## NpCaF6 (P-6m2, #187)
r2SCAN+rVV10 results
density: 6.69 g cm⁻³
cohesive energy (E_coh): 5.59 eV per atom

## ScInN2 (R3m), at 2.5 GPa
PBEsol results
remark: doubtful
hole eff. mass (directional harmonic avg.): 0.947 m0

## YNaS4 (P4/nbm, #125)
r2SCAN results
density: 3.20 g cm⁻³
cohesive energy (E_coh): 4.21 eV per atom

## silicon carbide (P3m1, #156), under biaxial strain of +1.5% in the (0001) plane, other dimensions fixed
r2SCAN+D4 results
total energy per atom referenced to zero strain: 8.309 meV per atom
average of the two in-plane principal stresses (tension taken as positive): 8.391 GPa

## MnCuK2F6 (P4/m, #83)
r2SCAN+U results
formation energy: -2.72 eV per atom

## AlHgBa (Pnma, #62)
LDA results
magnetic moment per atom: 0.00 μB per atom

## stranskiite (CuZn2As2O8)
PBE results
density: 4.75 g cm⁻³
formation energy with respect to competing phases: 0 meV per atom
cohesive energy (E_coh): 4.02 eV per atom
experimental value: density 5.23 g/cm³ (stranskiite, printed as specific gravity)

## YLiS2 (R-3m, #166)
LDA results
elastic constant C33: 83.95 GPa
elastic constant C44: 26.90 GPa
Poisson's ratio (Voigt–Reuss–Hill average): 0.246
polycrystalline longitudinal sound velocity: 5.457 km s⁻¹
vt (polycrystal): 3.169 km s⁻¹
θD^el: 392.5 K

## sodium nitrite (Imm2, #44), under biaxial strain of +1% in the (010) plane, other dimensions fixed
HSE06@PBE results
computed minimum direct band gap: 4.546 eV
experimental value: unstrained NaNO2 (Imm2): optical gap 3.14 eV (single crystal, 298 K, approximate, optical absorption edge)

## C in Al35Ga9B4N48
HSE (32% exact exchange) results
energy above the composition-weighted average of the unstrained binaries: 158 meV per cation

## PdGeS (Pbca, #61)
r2SCAN results
density: 6.67 g cm⁻³
formation energy with respect to competing phases: 17 meV per atom
cohesive energy (E_coh): 4.12 eV per atom

## VCrLiO6 (P1, #1)
r2SCAN+U results
formation energy: -2.00 eV per atom